First-principles data

Compound  Space group  Functional  Remark  Result
Ca4Pd3Pt  P4/mmm  r2SCAN  -  DOS(E<sub>F</sub>) (with SOC) 0.31 per eV per atom
Ba<sub>2</sub>Sc<sub>2</sub>Bi<sub>2</sub>S  I4/mmm, #139  r2SCAN+rVV10  -  DOS(E<sub>F</sub>) (with SOC) 0.92 per eV per atom
LaCe<sub>3</sub>Ac<sub>2</sub>N<sub>6</sub>  C2/m, #12  r2SCAN  -  DOS(E<sub>F</sub>) (with SOC) 0.62 per eV per atom
MgHfB<sub>4</sub>  Immm, #71  r2SCAN  -  DOS(E<sub>F</sub>) (with SOC) 0.19 per eV per atom; cohesive energy including spin-orbit coupling 5.99 eV per atom
Mg<sub>2</sub>PtAg  Pmmm, #47  r2SCAN  -  DOS(E<sub>F</sub>) (with SOC) 0.30 per eV per atom
Sr<sub>3</sub>Pt<sub>2</sub>Ge<sub>2</sub>  Immm, #71  r2SCAN  -  DOS(E<sub>F</sub>) (with SOC) 0.64 per eV per atom
Ca<sub>2</sub>Zn<sub>2</sub>I  P6<sub>3</sub>/mmc, #194  r2SCAN+rVV10  -  DOS(E<sub>F</sub>) (with SOC) 0.45 per eV per atom
Ta<sub>14</sub>Pt  P4<sub>2</sub>/mnm, #136  r2SCAN  -  DOS(E<sub>F</sub>) (with SOC) 0.70 per eV per atom; cohesive energy including spin-orbit coupling 7.50 eV per atom
ZrPdAu<sub>2</sub>  Pmmn, #59  r2SCAN  -  DOS(E<sub>F</sub>) (with SOC) 0.45 per eV per atom
Ac4GaCl5  Immm  r2SCAN+rVV10  -  DOS(E<sub>F</sub>) (with SOC) 0.42 per eV per atom
CaLa<sub>2</sub>MgIr  P4/mmm, #123  r2SCAN  -  DOS(E<sub>F</sub>) (with SOC) 0.54 per eV per atom; cohesive energy including spin-orbit coupling 3.92 eV per atom
Mg<sub>6</sub>AuZn<sub>5</sub>  P2/m, #10  r2SCAN  -  DOS(E<sub>F</sub>) (with SOC) 0.27 per eV per atom
LaBi3  Cmcm  r2SCAN+rVV10  -  DOS(E<sub>F</sub>) (with SOC) 0.50 per eV per atom
Sc<sub>2</sub>Zr<sub>3</sub>Sb<sub>3</sub>  P6<sub>3</sub>/mcm, #193  r2SCAN  -  DOS(E<sub>F</sub>) (with SOC) 0.81 per eV per atom
SrAu<sub>2</sub>Ga  R-3m, #166  r2SCAN  -  DOS(E<sub>F</sub>) (with SOC) 0.38 per eV per atom
FeCoSn<sub>2</sub>  P2/m, #10  r2SCAN  -  DOS(E<sub>F</sub>) (with SOC) 0.38 per eV per atom
Y<sub>5</sub>Cu<sub>2</sub>Au<sub>3</sub>Al<sub>15</sub>  I4mm, #107  r2SCAN  -  DOS(E<sub>F</sub>) (with SOC) 0.24 per eV per atom
PrFe<sub>4</sub>Sb<sub>12</sub>  Im-3, #204  r2SCAN  4f levels left out  DOS(E<sub>F</sub>) (with SOC) 0.22 per eV per atom
Ta<sub>2</sub>CrRu<sub>5</sub>B<sub>2</sub>  P4/mbm, #127  r2SCAN  -  DOS(E<sub>F</sub>) (with SOC) 0.35 per eV per atom; cohesive energy including spin-orbit coupling 6.61 eV per atom
trirutile copper(II) tantalate  -  r2SCAN  -  DOS(E<sub>F</sub>) (with SOC) 0.11 per eV per atom; cohesive energy including spin-orbit coupling 6.53 eV per atom
Ta<sub>4</sub>Mo<sub>3</sub>Fe  Pmmm, #47  r2SCAN  -  DOS(E<sub>F</sub>) (with SOC) 0.54 per eV per atom
Hf<sub>6</sub>IrAl<sub>2</sub>  P-62m, #189  r2SCAN  -  DOS(E<sub>F</sub>) (with SOC) 0.88 per eV per atom; cohesive energy including spin-orbit coupling 6.02 eV per atom